Simulation summary

Crystal  Symmetry  Functional  Unit cell volume (16 atoms) [Å³]
Ni$_3$GeS$_4$  Amm2  PET-OMat-S (machine-learned potential)  273.0